Simulation summary

rhombohedral intermetallic Pb3Bi2 (R-3m, rhombohedral) was studied in r2SCAN+rVV10, where its formation energy per atom equals 0.08 eV/atom.

Within PBEsol0, cubic Rb2S (rubidium sulphide) (Fm-3m, cubic) (on the lattice of Rb2Se) is found to have a calculated VBM–CBM gap of 3.31 eV.

Within r2SCAN+rVV10, tetragonal lithium tin antimonide (Li4SnSb3) (P4/mmm, tetragonal) is found to have a volume per atom of 21.2 Å³/atom.

hexagonal intermetallic YNi2Zn7 (P6/mmm, hexagonal) was studied in r2SCAN, where its mass density equals 7.46 g/cm^3, its cohesive energy per atom equals 2.65 eV/atom and its electronic DOS g(EF) equals 0.36 per eV per atom.

Within r2SCAN+U+rVV10 fit to orders, mean field, orthorhombic TlCoCl3 (thallium cobalt trichloride) (Pnma, orthorhombic) (transition: Néel) is found to have a molecular-field Néel point (fit to ordered spin states) of 300 K.

Within r2SCAN, hexagonal uranium platinum arsenide (UPtAs) (P63/mmc, hexagonal) is found to have an energy released on reaction with ice of 1.95 eV per molecule.

Within r2SCAN+rVV10, rhombohedral potassium scandium oxide (KScO2) (R-3m, rhombohedral) is found to have a calculated VBM–CBM gap of 4.16 eV.

trigonal sodium copper manganese telluride (NaCuMnTe2) (P3m1, trigonal) was studied in HSE06, where its calculated minimum vertical gap between the valence and conduction bands equals 1.99 eV.

Within DD-r2SCANH with spin-orbit coupling, cubic double perovskite Ba2YBiO6 is found to have a calculated VBM–CBM gap of 4.94 eV.

Within r2SCAN+rVV10, trigonal PdTe3Se2 (P-3m1, trigonal) is found to have a spectrally averaged (700–1350 nm) volume-normalised absorption of a small nanosphere in water of 2.5 μm² per μm³ and a spectrally averaged (400–700 nm) volume-normalised absorption of a small nanosphere in water of 11.5 μm² per μm³.

Within r2SCAN, LiPt2Zn (P-6m2) is found to have a formation energy per atom of -0.50 eV/atom.

Within r2SCAN+rVV10, orthorhombic thallium barium iodide (TlBaI3) (Cmcm, orthorhombic) is found to have a mass density of 5.24 g/cm^3, an energy relative to competing phases of 63 meV/atom and a cohesive energy per atom of 3.27 eV/atom.